Simulation summary

PBEsol predicts that Li$_{3}$AgCl$_{4}$ (space group Pm-3m, no. 221) has a linear CTE α$_{avg}$ (300 K) of 39.63 ×10⁻⁶ K⁻¹ and a S_298.15 of 293.28 J/(mol K).